- NaMoIn2F6 (Fm-3m): MS1 max. atomic spin moment m_s 2.566 μB
- half-Heusler HfRhSb: r²SCAN (remark: without LO-TO splitting) ω_max(Γ) 202 cm⁻¹
- Mg₃ZnO₄ (No. 123), Cl_{O} center, 1d site at (0.5, 0.5, 0.5), at the chemical potential limit giving the lowest defect formation energy: r2SCAN with HSE06 band edges defect formation energy at mid-gap 2.45 eV
- HfSiO₄ (No. 141), n-type carriers: PBEsol on HSE06 bands highest phonon energy ħω_max 138 meV
- LuHfN₂ (No. 166): GGA-PBEsol bulk elastic modulus 237 GPa
- Fe₅Sn₃ (No. 193): r²SCAN volume per atom 16.6 Å3/atom
- Ba₆AuZn₂N (No. 14): r²SCAN magnetization M 0.00 μ_B/atom
- V₂O₅ (No. 9), Si_{V} center, on the 4a site, fractional coordinates 0, 0.13, 0: DD-RSH-CAM (remark: further charges may be stable) ε(0/-) − E_v 1.64 eV, E_c − ε(0/-) 2.58 eV
- FrCsAgInCl₆ (No. 216): r²SCAN formation energy from the elements -1.67 eV/atom
- CrSe (No. 119): LDA theoretical band-gap energy 0.00 eV
- Ba₂BiI (No. 166): r2SCAN shifted to the HSE06 gap + spin-orbit coupling long-wavelength index of refraction 2.66, optical permittivity ε_opt 7.06, refractive index n (λ = 589 nm) 2.76, double refraction at long wavelengths 0.034, Δn at 589 nm 0.251, direct absorption onset at α = 1 μm⁻¹ 1.14 eV
- Tl₄Pu₃TiS₈ (No. 166): r2SCAN+rVV10 ⟨q_Bader⟩(Tl) 0.60 e, ⟨q_Bader⟩(Pu) 1.78 e, ⟨q_Bader⟩(Ti) 1.73 e, ⟨q_Bader⟩(S) -1.18 e